DFT results

RS-DDH predicts that orthorhombic CS2 (carbon disulphide) (space group Pbcn, No. 60) has a theoretical minimum direct band gap of 5.618 eV. r²SCAN with HSE06 band edges predicts that orthorhombic AsCdPSi (space group I212121, No. 24) has a p-type doping limit above the VBM of -0.16 eV and an n-type Fermi-level limit below the conduction band edge of 0.13 eV.